Calculated properties

Crystal & Space group & Functional & Result \\
\hline
NdAlO3 & R-3c & HSE06 & unit cell volume (hexagonal axes) 316.8 Å³; number of formula units Z 6 \\
monoclinic Zr3Nb3C4 & No. 5 & AM05 & unit cell volume 276.9 Å³; number of atoms in the cell 20; volume per atom 13.84 Å³ \\